compound, space group, theory, result
monoclinic In2Sn2S5, C2/m, r²SCAN+rVV10, first-neighbor distance r(In–S) 2.37 Å; first-neighbor distance r(Sn–S) 2.64 Å
tetragonal Sr2CuAu3As4, P-4m2, r2SCAN, first-neighbor distance r(Au–As) 2.53 Å; first-neighbor distance r(Cu–As) 2.62 Å; first-neighbor distance r(Sr–As) 3.37 Å
orthorhombic Mn2Si, Pnma, r2SCAN, first-neighbor distance r(Mn–Si) 2.39 Å
cubic Gd2MgTl, Fm-3m, r2SCAN, first-neighbor distance r(Gd–Mg) 3.29 Å; first-neighbor distance r(Gd–Tl) 3.29 Å
monoclinic Fr2K4Fe2O5, C2/m, r²SCAN+U, first-neighbor distance r(Fe–O) 1.86 Å; first-neighbor distance r(K–O) 2.65 Å; first-neighbor distance r(Fr–O) 3.16 Å
rhombohedral CuZnTi(PO4)3, R3c, r2SCAN, first-neighbor distance r(P–O) 1.51 Å; first-neighbor distance r(Ti–O) 1.86 Å; first-neighbor distance r(Cu–O) 1.91 Å; first-neighbor distance r(Zn–O) 2.10 Å
triclinic MnH3C7O3, P-1, r²SCAN+rVV10, first-neighbor distance r(H–C) 1.08 Å; first-neighbor distance r(C–O) 1.15 Å; distance between nearest carbon atoms 1.42 Å; first-neighbor distance r(Mn–C) 1.76 Å
Ti5VAu2, P-4m2, r2SCAN, distance between nearest titanium atoms 2.49 Å; first-neighbor distance r(Ti–V) 2.54 Å; first-neighbor distance r(Ti–Au) 2.81 Å